Simulation summary

Compound  Symmetry  Theory  Formation energy [eV/atom]
Al4NP2As  P-4m2  DFT (r2SCAN)  -0.71
AlV  Cmmm, #65  DFT (r2SCAN)  -0.31